Calculated properties

a-Y–O (40 at.% Y and 60 at.% O), Co incorporated on the Y site, mean value for the sites sampled by HSE (remark: this method missed its lab check; a learned potential made the glass; only 2 of 5 sites gave a value) => vertical CTL (0 → +1) vs. VBM -0.29 eV, unrelaxed charge transition level, energy below E_CBM, 0 → +1 in the 0 geometry 5.48 eV, vertical CTL (-1 → -2) vs. VBM 5.39 eV, unrelaxed charge transition level, energy below E_CBM, -1 → -2 in the -1 geometry -0.22 eV